DFT results

Q: What does r²SCAN give for InFeHf2 (P4/mmm)?
A: The Hf–Fe nearest-neighbor distance is 2.75 angstrom and the Hf–In nearest-neighbor distance is 3.08 angstrom.

Task: estimate the r²SCAN result for Ga2Mg8Si (C2/m).
Answer: Mg–Ga nearest-neighbor distance 2.74 angstrom and Mg–Si nearest-neighbor distance 2.78 angstrom

Task: estimate the r²SCAN+rVV10 result for KBiZn2Cl8 (R-3).
Answer: Zn–Cl nearest-neighbor distance 2.18 angstrom, Bi–Cl nearest-neighbor distance 2.72 angstrom and K–Cl nearest-neighbor distance 3.57 angstrom

Task: estimate the r²SCAN+rVV10 result for MgCdSn2P4 (I-4).
Answer: Sn–P nearest-neighbor distance 2.51 angstrom, Mg–P nearest-neighbor distance 2.53 angstrom and Cd–P nearest-neighbor distance 2.57 angstrom